Al2Cu2Se3S (C2) | B3LYP | total spin moment per formula unit 0.00 μB
CoFeWSi (F-43m) | r2SCAN+rVV10 (remark: another spin order may be lower) | total magnetic moment per formula unit 2.81 μB